* potassium fluorohafnate in Fm-3m: DFT-r2SCAN elastic stiffness constant C11 27.5 GPa, elastic stiffness constant C12 13.0 GPa, elastic stiffness constant C44 6.1 GPa
* Ga2Ag2Mg2Sr in R-3m: DFT-r2SCAN elastic stiffness constant C11 105 GPa, elastic stiffness constant C12 42.3 GPa, elastic stiffness constant C13 22.3 GPa, elastic stiffness constant C33 53.8 GPa, elastic stiffness constant C44 19.2 GPa, elastic stiffness constant C14 11.0 GPa
* CuSc2Ge in P2_1/m: DFT-r2SCAN elastic stiffness constant C44 75.4 GPa, elastic stiffness constant C55 43.3 GPa, elastic stiffness constant C66 71.9 GPa, elastic stiffness constant C15 2.0 GPa, elastic stiffness constant C25 -6.2 GPa, elastic stiffness constant C35 15.8 GPa
* Ga4Ru2Y3 in C2/m: DFT-r2SCAN elastic stiffness constant C46 8.3 GPa
* AuSc4C2S in P-6m2: DFT-r2SCAN elastic stiffness constant C11 226 GPa, elastic stiffness constant C12 71.8 GPa, elastic stiffness constant C13 73.4 GPa, elastic stiffness constant C33 205 GPa, elastic stiffness constant C44 53.0 GPa
* SrV2TeO8 in C2/m: DFT-r2SCAN elastic stiffness constant C46 -8.0 GPa
* Pr3CBr5 in P-1: r²SCAN+rVV10 elastic stiffness constant C44 14.5 GPa, elastic stiffness constant C55 12.6 GPa, elastic stiffness constant C66 11.5 GPa, elastic stiffness constant C14 2.4 GPa, elastic stiffness constant C15 2.1 GPa, elastic stiffness constant C16 -1.4 GPa
* strontium hexahydroxocuprate(II) in P2_1/c: DFT-r2SCAN elastic stiffness constant C11 96.0 GPa, elastic stiffness constant C12 50.7 GPa, elastic stiffness constant C13 35.4 GPa, elastic stiffness constant C22 117 GPa, elastic stiffness constant C23 50.2 GPa, elastic stiffness constant C33 102 GPa